Calculated properties

monoclinic YInTlLaSe4 [P2/m, #10] by TM → unit-cell volume 235.8 Å³, number of formula units Z 1, volume per atom 29.48 Å³
tetragonal Bi2Ni4Hf3Sb2 [I-42m, #121] by r²SCAN → volume of the unit cell 450.3 Å³, number of formula units Z 2
monoclinic SbAs2Se6 [C2/c, #15] by GGA-PBEsol → unit cell volume 866.0 Å³, number of atoms in the cell 36, volume per atom 24.06 Å³
trigonal HfSc2MgTe6 [P-31c, #163] by r2SCAN+rVV10 → cell volume 591.8 Å³, number of atoms in the cell 20
tetragonal CoPd2Mn [I4/mmm, #139] by PET-OMat-S (machine-learned potential) → unit cell volume (Z = 2) 110.9 Å³
orthorhombic GaCs3Sb2 [Immm, #71] by r²SCAN → unit-cell volume (24 atoms) 1206 Å³
Mg2Sn2P3As [C2] by DFT-LDA → conventional cell volume 401.8 Å³, number of formula units Z 2
tetragonal potassium sulfhydrate (KHS) [I4/m, #87] by GGA-PBEsol → volume of the unit cell 470.2 Å³, number of formula units Z 8
monoclinic Hg3TeI4 [Cc, #9] by r2SCAN+rVV10 → unit cell volume (32 atoms) 1215 Å³
Ca3Au2Ga9 [Immm] by r²SCAN → volume of the conventional unit cell 535.6 Å³, number of formula units Z 2
SnAg4In3 [P-6m2] by PET-OMat-S (machine-learned potential) → volume of the unit cell (8 atoms) 178.5 Å³
trigonal MoW2Te2Se2S2 [P3m1, #156] by r2SCAN+rVV10 → volume of the conventional unit cell 197.1 Å³, number of atoms in the cell 9
omega-phase titanium by PET-OMAD-S (machine-learned potential) → unit cell volume 49.36 Å³, number of atoms in the cell 3, volume per atom 16.45 Å³
rhombohedral CuNiCo2 [R3m, #160] by r²SCAN → unit-cell volume (hexagonal axes, Z = 3) 130.1 Å³
hexagonal Mn3WTaSi [P63mc, #186] by r²SCAN → unit-cell volume 157.0 Å³, number of formula units Z 2, volume per atom 13.08 Å³
C11b Cr2Al [I4/mmm] by optB88-vdW → cell volume V 74.96 Å³, number of atoms in the cell 6
trirutile VTa2O6 by HSE → unit cell volume (18 atoms) 208.3 Å³
tetragonal InMg2 [I4/mmm, #139] by r²SCAN → cell volume V 136.7 Å³, number of formula units Z 2, volume per atom 22.79 Å³
monoclinic Cu5Al [P2/m, #10] by MACE-MPA-0 (machine-learned potential) → volume of the conventional unit cell (Z = 1) 74.28 Å³
tetragonal SnCdPb2S4 [P4mm, #99] by GGA-PBEsol → volume of the unit cell 190.7 Å³, number of formula units Z 1
MgZnMo2O8 [P2] by r²SCAN → unit cell volume 130.8 Å³, number of formula units Z 1
tetragonal CoNb4Zr [P4/mmm, #123] by r2SCAN+rVV10 → unit cell volume 103.3 Å³, number of formula units Z 1
trigonal PdBa6Cs2 [P-3m1, #164] by r2SCAN+rVV10 → conventional cell volume (9 atoms) 586.6 Å³
rhombohedral AlTa3P6O24 [R3, #146] by r²SCAN → unit cell volume (hexagonal axes, Z = 3) 1409 Å³